Calculated properties

We ran DFT (PBEsol) on triclinic ordered Al1.5Ga0.5Te3 [P1] and found that its avg. distance from Ga to its 4 NNs is 2.642 Å.